Calculated properties

r²SCAN predicts that CrO$_6$Pd$_3$ (Cmmm) has an energy above hull of 132 meV/atom, a cohesive energy of 4.18 eV/atom, a states at Fermi level of 0.08 per eV per atom, an unenhanced Sommerfeld coefficient of 1.8 mJ/(mol K²) and a density of 7.04 g/cm³. r²SCAN gives InLa$_3$Ru (P$\bar{1}$) an energy above hull of 62 meV/atom, a cohesive energy of 4.54 eV/atom, a states at Fermi level of 0.78 per eV per atom, an unenhanced Sommerfeld coefficient of 9.25 mJ/(mol K²) and a density of 7.15 g/cm³.